| Formula | Symmetry | Functional | Result |
|---|---|---|---|
| NbTcO4 | I41md | r2SCAN | heat of formation -2.30 eV per atom |
| trigonal Ba3Cr2H12 | #164 | r2SCAN | site-averaged Cr spin moment (incl. induced contributions) 3 Bohr magnetons |